DFT results

Q: What does DFT (r2SCAN) give for LaPt2CuGa (space group I-4m2)?
A: The Cu 3d PDOS per atom integrated over occupied states is 9.7, the occupied Cu 3d band centre relative to EF is -2.66 eV, the Ga 4s PDOS per atom integrated over occupied states is 1.3, the occupied Ga 4s band centre relative to EF is -6.86 eV, the Ga 4p PDOS per atom integrated over occupied states is 2.2 and the occupied Ga 4p band centre relative to EF is -3.70 eV.

Q: What does HSE06+SOC give for holes in BaMg2(AsO4)2 (space group R-3)?
A: The thermopower S with 1e+18 carriers/cm³ at 300 K is 665 μV K⁻¹, the thermopower S with 1e+19 carriers/cm³ at 300 K is 468 μV K⁻¹, the thermopower S with 1e+20 carriers/cm³ at 300 K is 281 μV K⁻¹ and the thermopower S with 1e+21 carriers/cm³ at 300 K is 133 μV K⁻¹.

Task: estimate the r2SCAN+U result for CaLaTi2O6 (space group P2).
Answer: ρ 5.17 g/cm3

Q: What does r2SCAN+U give for FeRhF6 (space group R-3)?
A: The cell volume per atom is 12.1 Å³/atom.

Task: estimate the DFT (r2SCAN) result for HgIn2Se4 (space group P-42m).
Answer: E_form -0.59 eV per atom

Q: What does DFT (r2SCAN) give for Rb3PO4 (space group Pnma)?
A: The bulk modulus divided by modulus of rigidity is 2.16, the speed of longitudinal sound waves is 4.00 km s⁻¹, the transverse acoustic velocity is 2.14 km s⁻¹, the average sound speed v_avg is 2.39 km s⁻¹, the ΘD is 266 K and the minimum phonon thermal conductivity is 0.65 W/(m K).

Task: estimate the DFT (r2SCAN) result for TiPd4Sn (space group C2/m).
Answer: bulk modulus B0 165 GPa

Task: estimate the DFT (r2SCAN) result for Sc4GeAs2Se (space group P2/m).
Answer: As 4s PDOS per atom integrated over occupied states 1.6, occupied As 4s band centre relative to EF -10.93 eV, As 4p PDOS per atom integrated over occupied states 4.1, occupied As 4p band centre relative to EF -2.79 eV, Se 4p PDOS per atom integrated over occupied states 4.8 and occupied Se 4p band centre relative to EF -4.34 eV

Task: estimate the DFT (r2SCAN) result for LuCuSi (space group P63mc) (+2% biaxial strain parallel to (0001)).
Answer: lowest Γ-point phonon frequency excluding acoustic modes (imaginary reported as negative) 101.1 cm^-1

Q: What does DFT (r2SCAN) give for Mg5Rh (space group C2/m)?
A: The rhodium electric field gradient (Vzz) is 2.18 ×10²¹ V/m² and the η of the EFG at Rh is 0.67.

Q: What does r2SCAN+rVV10 with HSE06 band edges give for Sn vacancy in Ag2HgSnS4 (space group I-42m) (in the growth that favours it most) (remark: further charges may be stable)?
A: The formation energy in the +2 charge state with the Fermi level at the valence band maximum is 1.00 eV, the formation energy in the +1 charge state with the Fermi level at the valence band maximum is 1.63 eV, the formation energy in the 0 charge state with the Fermi level at the valence band maximum is 2.17 eV, the formation energy in the -1 charge state with the Fermi level at the valence band maximum is 3.15 eV and the formation energy in the -2 charge state with the Fermi level at the valence band maximum is 4.24 eV.

Q: What does r2SCAN+U give for the paraelectric hexagonal YMnO3 (10-10) surface (space group P63/mmc) (MnO2-terminated, with Y2O2 beneath)?
A: The atom-projected moment m of the Mn atoms closest to the surface is 3.19 μ_B.

Q: What does r2SCAN+rVV10 give for Cu5Sn2Te7 (space group C2)?
A: The tin electric field gradient (Vzz) is 7.09 ×10²¹ V/m² and the η of the EFG at Sn is 0.02.

Q: What does DFT (r2SCAN) give for Y4CAsSe2 (space group P2/m)?
A: The wavelength of the dip in R(λ) is 410 nm and the reflectance at the local minimum of the reflection spectrum is 25 %.

Task: estimate the HSE06+BSE result for a two-dimensional (2D) nanosheet of GaSe2 (space group P-1) (1-layer slab).
Answer: binding energy Eb of the lowest-energy direct exciton 0.908 eV and photon energy of the first optically allowed exciton resonance 0.968 eV

Q: What does DFT (r2SCAN) give for marcasite-type FeP2 (space group Pnnm)?
A: The mean Fe on-site force constant is 337 N/m and the mean P on-site force constant is 246 N/m.